Computed values

With r2SCAN+rVV10, we obtain for Cu3ReCl2F6 (C2/m) a mean net atomic charge of Cu from Bader analysis of 0.88 e, a mean net atomic charge of Re from Bader analysis of 2.59 e, a mean net atomic charge of Cl from Bader analysis of -0.55 e and a mean net atomic charge of F from Bader analysis of -0.69 e.

With DFT-r2SCAN, we obtain for the cesium rubidium yttrium fluoride Cs2RbYF6 (Fm-3m) a mean net atomic charge of Cs from Bader analysis of 0.93 e, a mean net atomic charge of Rb from Bader analysis of 0.90 e, a mean net atomic charge of Y from Bader analysis of 2.35 e and a mean net atomic charge of F from Bader analysis of -0.85 e.

Calculations on β-germanium disulfide with r2SCAN+rVV10 yield a mean net atomic charge of Ge from Bader analysis of 1.42 e and a mean net atomic charge of S from Bader analysis of -0.71 e.

With DFT-r2SCAN, we obtain for intermetallic Hf2Pt2InBi (I-42d) a mean net atomic charge of Hf from Bader analysis of 1.78 e, a mean net atomic charge of Pt from Bader analysis of -1.90 e, a mean net atomic charge of In from Bader analysis of 0.29 e and a mean net atomic charge of Bi from Bader analysis of -0.05 e.

With r2SCAN+U, we obtain for the zinc vanadium tungsten oxide Zn2VWO6 (P21/c) a mean net atomic charge of Zn from Bader analysis of 1.36 e, a mean net atomic charge of V from Bader analysis of 1.97 e, a mean net atomic charge of W from Bader analysis of 2.88 e and a mean net atomic charge of O from Bader analysis of -1.26 e.

With DFT-r2SCAN, we obtain for Y2AuZn (P4/mmm) a mean net atomic charge of Y from Bader analysis of 1.62 e, a mean net atomic charge of Au from Bader analysis of -2.01 e and a mean net atomic charge of Zn from Bader analysis of -1.24 e.

Calculations on Rb3Mn2Cl4F3 (Imm2) with r2SCAN+U yield a mean net atomic charge of Rb from Bader analysis of 0.87 e, a mean net atomic charge of Mn from Bader analysis of 1.57 e, a mean net atomic charge of Cl from Bader analysis of -0.81 e and a mean net atomic charge of F from Bader analysis of -0.84 e.

With r2SCAN+U, we obtain for Ni2PdTiO6 (R3) a mean net atomic charge of Ni from Bader analysis of 1.34 e, a mean net atomic charge of Pd from Bader analysis of 1.52 e, a mean net atomic charge of Ti from Bader analysis of 2.37 e and a mean net atomic charge of O from Bader analysis of -1.10 e.

With DFT-r2SCAN, we obtain for PrGa (Cmcm) a mean net atomic charge of Pr from Bader analysis of 1.29 e and a mean net atomic charge of Ga from Bader analysis of -1.29 e.

Calculations on MgZn7O8 (P3m1) with DFT-r2SCAN yield a mean net atomic charge of Mg from Bader analysis of 1.74 e, a mean net atomic charge of Zn from Bader analysis of 1.28 e and a mean net atomic charge of O from Bader analysis of -1.34 e.

Calculations on Tb3CuSiS7 (P63) with DFT-r2SCAN yield a mean net atomic charge of Tb from Bader analysis of 1.97 e, a mean net atomic charge of Cu from Bader analysis of 0.38 e, a mean net atomic charge of Si from Bader analysis of 2.72 e and a mean net atomic charge of S from Bader analysis of -1.29 e.

With DFT-r2SCAN, we obtain for intermetallic TiIn2 (P4/mmm) a mean net atomic charge of Ti from Bader analysis of 0.89 e and a mean net atomic charge of In from Bader analysis of -0.45 e.

With DFT-r2SCAN, we obtain for intermetallic Ta3WMn2 (P4/mmm) a mean net atomic charge of Ta from Bader analysis of 0.73 e, a mean net atomic charge of W from Bader analysis of -0.78 e and a mean net atomic charge of Mn from Bader analysis of -0.70 e.

With r2SCAN+rVV10, we obtain for RbPaOS2 (P21/m) a mean net atomic charge of Rb from Bader analysis of 0.85 e, a mean net atomic charge of Pa from Bader analysis of 2.55 e, a mean net atomic charge of O from Bader analysis of -1.12 e and a mean net atomic charge of S from Bader analysis of -1.14 e.

Calculations on intermetallic Mg6Ga5Sn (Immm) with DFT-r2SCAN yield a mean net atomic charge of Mg from Bader analysis of 1.51 e, a mean net atomic charge of Ga from Bader analysis of -1.50 e and a mean net atomic charge of Sn from Bader analysis of -1.60 e.

With DFT-r2SCAN, we obtain for intermetallic PdCu6Zn2 (Immm) a mean net atomic charge of Pd from Bader analysis of -0.37 e, a mean net atomic charge of Cu from Bader analysis of -0.01 e and a mean net atomic charge of Zn from Bader analysis of 0.21 e.

Calculations on CaZr(PO4)2 (C2/m) with DFT-r2SCAN yield a mean net atomic charge of Ca from Bader analysis of 1.70 e, a mean net atomic charge of Zr from Bader analysis of 2.80 e, a mean net atomic charge of P from Bader analysis of 3.89 e and a mean net atomic charge of O from Bader analysis of -1.53 e.

With r2SCAN+rVV10, we obtain for the gallium aluminum telluride GaAlTe2 (P-6m2) a mean net atomic charge of Ga from Bader analysis of 0.49 e and a mean net atomic charge of Te from Bader analysis of -0.92 e.

Calculations on SbAt3Br2Cl6 (P-1) with r2SCAN+rVV10 yield a mean net atomic charge of Sb from Bader analysis of 2.33 e, a mean net atomic charge of At from Bader analysis of 0.45 e, a mean net atomic charge of Br from Bader analysis of -0.29 e and a mean net atomic charge of Cl from Bader analysis of -0.51 e.

With DFT-r2SCAN, we obtain for Gd2(CN2)3 (R-3c) a mean net atomic charge of Gd from Bader analysis of 2.18 e, a mean net atomic charge of C from Bader analysis of 1.81 e and a mean net atomic charge of N from Bader analysis of -1.63 e.

With DFT-r2SCAN, we obtain for Cd2PCl2 (P21/c) a mean net atomic charge of Cd from Bader analysis of 0.91 e, a mean net atomic charge of P from Bader analysis of -0.49 e and a mean net atomic charge of Cl from Bader analysis of -0.67 e.

With r2SCAN+rVV10, we obtain for CdC10N2H8Br2 (Cmmm) a mean net atomic charge of N from Bader analysis of -1.33 e, a mean net atomic charge of H from Bader analysis of 0.09 e, a mean net atomic charge of Cd from Bader analysis of 1.15 e, a mean net atomic charge of C from Bader analysis of 0.21 e and a mean net atomic charge of Br from Bader analysis of -0.64 e.

Calculations on Ba2Mg(OH)6 (P21/c) with DFT-r2SCAN yield a mean net atomic charge of Ba from Bader analysis of 1.62 e, a mean net atomic charge of Mg from Bader analysis of 1.77 e, a mean net atomic charge of O from Bader analysis of -1.38 e and a mean net atomic charge of H from Bader analysis of 0.54 e.

Calculations on C18H18Br2O10 (P-1) with r2SCAN+rVV10 yield a mean net atomic charge of C from Bader analysis of 0.42 e, a mean net atomic charge of H from Bader analysis of 0.26 e, a mean net atomic charge of O from Bader analysis of -1.21 e and a mean net atomic charge of Br from Bader analysis of -0.07 e.

With DFT-r2SCAN, we obtain for Nb2Ru3Ga (P4/mmm) a mean net atomic charge of Nb from Bader analysis of 1.22 e, a mean net atomic charge of Ru from Bader analysis of -0.95 e and a mean net atomic charge of Ga from Bader analysis of 0.40 e.

Calculations on intermetallic CaYRhPt (F-43m) with DFT-r2SCAN yield a mean net atomic charge of Ca from Bader analysis of 1.31 e, a mean net atomic charge of Y from Bader analysis of 1.69 e, a mean net atomic charge of Rh from Bader analysis of -1.30 e and a mean net atomic charge of Pt from Bader analysis of -1.70 e.

With DFT-r2SCAN, we obtain for intermetallic Ca2Ag5Zn (Cmcm) a mean net atomic charge of Ca from Bader analysis of 1.42 e, a mean net atomic charge of Ag from Bader analysis of -0.49 e and a mean net atomic charge of Zn from Bader analysis of -0.38 e.

Calculations on Zn2SbBr (I-42d) with r2SCAN+rVV10 yield a mean net atomic charge of Zn from Bader analysis of 0.53 e, a mean net atomic charge of Sb from Bader analysis of -0.46 e and a mean net atomic charge of Br from Bader analysis of -0.60 e.

With DFT-r2SCAN, we obtain for the barium copper arsenide BaCu6As2 (P4/mmm) a mean net atomic charge of Ba from Bader analysis of 1.34 e, a mean net atomic charge of Cu from Bader analysis of 0.06 e and a mean net atomic charge of As from Bader analysis of -0.85 e.

Calculations on intermetallic Sc6WBi2 (P-62m) with DFT-r2SCAN yield a mean net atomic charge of Sc from Bader analysis of 1.34 e, a mean net atomic charge of W from Bader analysis of -4.05 e and a mean net atomic charge of Bi from Bader analysis of -2.01 e.

Calculations on the zirconium bismuth phosphide Zr2BiP (R3m) with DFT-r2SCAN yield a mean net atomic charge of Zr from Bader analysis of 1.53 e, a mean net atomic charge of Bi from Bader analysis of -1.12 e and a mean net atomic charge of P from Bader analysis of -1.94 e.

With r2SCAN+rVV10, we obtain for the tantalum molybdenum telluride Ta2MoTe6 (Cm) a mean net atomic charge of Ta from Bader analysis of 1.30 e, a mean net atomic charge of Mo from Bader analysis of 0.67 e and a mean net atomic charge of Te from Bader analysis of -0.55 e.